r2SCAN run on CoTa2 (space group I4/mcm) finished: magnetic moment per atom = 0.0 Bohr magnetons per atom
r2SCAN run on C8W2Y4Zr5 (space group C2/m) finished: magnetic moment per atom = 0.0 Bohr magnetons per atom
r2SCAN run on AuFeNi2 (space group P4/nmm) (remark: the magnetic order is undecided) finished: magnetic moment per atom = 1.1 Bohr magnetons per atom
PBEsol run on orthorhombic perovskite FeO3Tb (remark: in its own antiferromagnetic order; 4f moments left out) finished: magnetic moment per atom = 0.0 Bohr magnetons per atom